Computed values

## silicon monotelluride [No. 36]
Boltzmann equation in r²SCAN+rVV10 results
average lattice thermal conductivity at room temperature from the Boltzmann transport equation with r2SCAN: 9.56 W m⁻¹ K⁻¹
smallest eigenvalue of the κ_L tensor at room temperature (r2SCAN-BTE): 1.58 W m⁻¹ K⁻¹
ratio of coherence conductivity κ_c to total lattice thermal conductivity κ_L at room temperature (BTE with the r2SCAN functional): 0.0 %
mean phonon Γ/ω (r2SCAN+vdW, 300 K): 0.8 %
maximum-to-minimum directional phonon thermal conductivity ratio at room temperature from vdW-corrected r²SCAN: 8.8

## ordered Ta0.5Nb0.5C [No. 123]
PBE results
density of states N(E) averaged over approximately E_F ± 0.2 eV: 0.334 states/eV per atom
mean Fermi velocity ⟨v_F⟩: 8.656 10⁵ m/s